First-principles data

When Cu2Al (I4/mmm) is calculated with r2SCAN, the lowest optical phonon frequency at Γ (imaginary shown as negative) is 196.6 cm⁻¹.